First-principles data

LiCu(SO4)F (space group C2/c) by r2SCAN and HSE06 → highest LO frequency of the IR-active modes 1257 cm^-1